Simulation summary

## C10H16N2S4 in P-1
r²SCAN+rVV10 results
mean C Bader volume: 8.5 Å³
mean H Bader volume: 6.6 Å³
mean N Bader volume: 11.0 Å³
mean S Bader volume: 27.0 Å³

## Cs2BeGeSe4 in Fddd
r²SCAN+rVV10 results
mean Cs Bader volume: 39.1 Å³
mean Be Bader volume: 2.4 Å³
mean Ge Bader volume: 14.9 Å³
mean Se Bader volume: 39.9 Å³

## C6H3ClN2O4 in P21/c
r²SCAN+rVV10 results
mean C Bader volume: 9.9 Å³
mean H Bader volume: 5.8 Å³
mean O Bader volume: 16.2 Å³
mean N Bader volume: 6.6 Å³
mean Cl Bader volume: 30.2 Å³

## C12H16ClN in P2_1
r²SCAN+rVV10 results
mean C Bader volume: 11.2 Å³
mean H Bader volume: 6.0 Å³
mean N Bader volume: 10.6 Å³
mean Cl Bader volume: 34.9 Å³